According to DFT-r2SCAN, rhombohedral MgCu₈In₃ in No. 160 has an absorption of a small sphere in water (400 to 700 nm) of 13 μm²/μm³ and an absorption of a small sphere in water (700 to 1350 nm) of 4.9 μm²/μm³. At the DFT-r2SCAN level, NdRu2B2 in Fddd shows an absorption of a small sphere in water (400 to 700 nm) of 13 μm²/μm³ and an absorption of a small sphere in water (700 to 1350 nm) of 4.8 μm²/μm³. According to DFT-r2SCAN, cubic Cu₄AgAu in No. 216 has an absorption of a small sphere in water (400 to 700 nm) of 21 μm²/μm³ and an absorption of a small sphere in water (700 to 1350 nm) of 3.4 μm²/μm³. According to DFT-r2SCAN, orthorhombic LaRhIr₂B₂ in No. 65 has an absorption of a small sphere in water (400 to 700 nm) of 14 μm²/μm³ and an absorption of a small sphere in water (700 to 1350 nm) of 4.7 μm²/μm³. According to DFT-r2SCAN, orthorhombic BaRh₂Al₅ in No. 71 has an absorption of a small sphere in water (400 to 700 nm) of 27 μm²/μm³ and an absorption of a small sphere in water (700 to 1350 nm) of 5.6 μm²/μm³. At the DFT-r2SCAN level, tetragonal BaMgPdGe₂ in No. 119 shows an absorption of a small sphere in water (400 to 700 nm) of 19 μm²/μm³ and an absorption of a small sphere in water (700 to 1350 nm) of 10 μm²/μm³. At the DFT-r2SCAN level, tetragonal Ca₂MgPt₇P₃ in No. 119 shows an absorption of a small sphere in water (400 to 700 nm) of 18 μm²/μm³ and an absorption of a small sphere in water (700 to 1350 nm) of 3.2 μm²/μm³. At the DFT-r2SCAN level, monoclinic VNi₂Ir₂ in No. 12 shows an absorption of a small sphere in water (400 to 700 nm) of 7.0 μm²/μm³ and an absorption of a small sphere in water (700 to 1350 nm) of 2.9 μm²/μm³. According to DFT-r2SCAN, orthorhombic Sr₂Au₄Zn₅ in No. 69 has an absorption of a small sphere in water (400 to 700 nm) of 22 μm²/μm³ and an absorption of a small sphere in water (700 to 1350 nm) of 4.8 μm²/μm³. According to DFT-r2SCAN, CaZr2Rh3 in P4/mmm has an absorption of a small sphere in water (400 to 700 nm) of 16 μm²/μm³ and an absorption of a small sphere in water (700 to 1350 nm) of 7.2 μm²/μm³. According to DFT-r2SCAN, hexagonal Mg₅In in No. 189 has an absorption of a small sphere in water (400 to 700 nm) of 4.8 μm²/μm³ and an absorption of a small sphere in water (700 to 1350 nm) of 1.3 μm²/μm³. According to DFT-r2SCAN, tetragonal YPd₁₅Bi₄ in No. 123 has an absorption of a small sphere in water (400 to 700 nm) of 13 μm²/μm³ and an absorption of a small sphere in water (700 to 1350 nm) of 4.2 μm²/μm³. At the DFT-r2SCAN level, orthorhombic La₄Rh₃Si in No. 25 shows an absorption of a small sphere in water (400 to 700 nm) of 14 μm²/μm³ and an absorption of a small sphere in water (700 to 1350 nm) of 4.5 μm²/μm³. At the DFT-r2SCAN level, hexagonal Ti₄GaSbN₂ in No. 187 shows an absorption of a small sphere in water (400 to 700 nm) of 17 μm²/μm³ and an absorption of a small sphere in water (700 to 1350 nm) of 5.1 μm²/μm³. At the DFT-r2SCAN level, orthorhombic BaNi₂As₄ in No. 71 shows an absorption of a small sphere in water (400 to 700 nm) of 19 μm²/μm³ and an absorption of a small sphere in water (700 to 1350 nm) of 5.4 μm²/μm³. At the DFT-r2SCAN level, C14 TiZn₂ in No. 194 shows an absorption of a small sphere in water (400 to 700 nm) of 18 μm²/μm³ and an absorption of a small sphere in water (700 to 1350 nm) of 4.8 μm²/μm³.